formula & space group & method & result \\
\hline
orthorhombic SrCaLu4O8 & Amm2, no. 38 & GGA-PBEsol & cell volume V 380.0 Å³; number of formula units Z 2 \\
orthorhombic Ho2TbCr2Ge2 & Pbcm, no. 57 & GGA-PBE & unit cell volume (28 atoms) 601.7 Å³; volume per atom 21.49 Å³ \\
ZnSnCTe & R3m & GGA-PBEsol & unit cell volume (hexagonal axes, Z = 3) 252.9 Å³ \\
monoclinic Mg2HgZnSe4 & Cm, no. 8 & GGA-PBEsol & unit cell volume 413.6 Å³; number of formula units Z 2 \\
rhombohedral MnFe2CoNi12 & R-3m, no. 166 & PET-OMat-S (machine-learned potential) & volume of the unit cell (hexagonal axes, Z = 3) 529.8 Å³ \\
LuTlSSe & P-6m2 & r²SCAN & conventional cell volume (Z = 2) 211.5 Å³ \\
monoclinic Ca3TiO5 & C2/m, no. 12 & r²SCAN & volume of the unit cell (144 atoms) 2033 Å³; volume per atom 14.12 Å³ \\
trigonal VMo3N4 & P-3m1, no. 164 & PET-OMat-S (machine-learned potential) & conventional cell volume 78.10 Å³; number of formula units Z 1 \\
monoclinic Ca3Ag4Si3 & P2_1/c, no. 14 & r²SCAN & unit cell volume 863.6 Å³; number of formula units Z 4 \\
trigonal LaThPd2P2 & P-3m1, no. 164 & r²SCAN & volume of the conventional unit cell 125.0 Å³; number of formula units Z 1; volume per atom 20.84 Å³ \\
tetragonal Zr2PdSi2 & P4/mbm, no. 127 & mBEEF & unit cell volume (10 atoms) 166.7 Å³; volume per atom 16.67 Å³ \\
monoclinic NiIn4AuSn4 & C2, no. 5 & GGA-PBE & volume of the conventional unit cell 490.7 Å³; number of formula units Z 2 \\